Calculated properties

W2Fe3P (P63/mmc) / r2SCAN / unit cell volume: 149.5 Å³ / number of formula units Z: 2
ZrZn (P4/mmm) / BEEF-vdW / unit cell volume: 37.60 Å³ / number of atoms in the cell: 2
Hg3Ti6N4 (R-3m) / PBEsol / unit cell volume (hexagonal axes, Z = 3): 505.8 Å³ / volume per atom: 12.97 Å³
Hf3W2Ge3C (P63/mcm) / r2SCAN / unit cell volume (18 atoms): 278.5 Å³ / volume per atom: 15.47 Å³
Rb2Ag2SiGeO6 (C2) / PBEsol / unit cell volume: 393.8 Å³ / number of formula units Z: 2
A15 Nb3Ga (Pm-3n) / r2SCAN / unit cell volume: 137.5 Å³ / number of atoms in the cell: 8
tetragonal spinel LiZnNbO4 (P4322) / HSE06+D3 / unit cell volume (28 atoms): 300.4 Å³
Ta2Nb3C2N3 (Amm2) / PBE / unit cell volume: 223.5 Å³ / number of atoms in the cell: 20 / volume per atom: 11.18 Å³
NbNiGa (F-43m) / r2SCAN / unit cell volume (Z = 4): 186.1 Å³
InGa2Al3N6 (Cm) / r2SCAN / unit cell volume: 276.5 Å³ / number of atoms in the cell: 24
KBiO2 (C2/c) / r2SCAN / unit cell volume: 305.6 Å³ / number of atoms in the cell: 16
NiO (Fm-3m) / LDA (remark: doubtful) / unit cell volume: 66.35 Å³ / number of atoms in the cell: 8
La2Au4SnBi (P-3m1) / r2SCAN / unit cell volume: 198.2 Å³ / number of formula units Z: 1 / volume per atom: 24.78 Å³
Mg2Cu3Si (R-3m) / r2SCAN / unit cell volume (hexagonal axes, 18 atoms): 251.3 Å³ / volume per atom: 13.96 Å³
Ta (Im-3m) / PBE / unit cell volume (2 atoms): 36.65 Å³
Zr6AlGa2N3 (C2/m) / PBEsol / unit cell volume (24 atoms): 380.3 Å³
BaZrSi2 (Amm2) / MACE-MPA-0 (machine-learned potential) / unit cell volume: 209.7 Å³ / number of atoms in the cell: 8
Nd2MnReGe2 (P-4m2) / PET-OMat-S (machine-learned potential) / unit cell volume: 127.2 Å³ / number of formula units Z: 1 / volume per atom: 21.21 Å³
LaAlGe2O7 (P21/c) / r2SCAN / unit cell volume (44 atoms): 549.1 Å³
LaThPN4 (P21/m) / r2SCAN+rVV10 / unit cell volume (14 atoms): 201.5 Å³ / volume per atom: 14.39 Å³
TaVMo2 (C2/m) / PBEsol / unit cell volume: 122.2 Å³ / number of atoms in the cell: 8
Hf3MoN4 (Imm2) / LDA / unit cell volume: 171.3 Å³ / number of formula units Z: 2 / volume per atom: 10.71 Å³
ordered Zr0.5Ti0.5Cr2 (F-43m) / r2SCAN / unit cell volume (24 atoms): 360.7 Å³
MgYCo4 (F-43m) / r2SCAN / unit cell volume (24 atoms): 345.8 Å³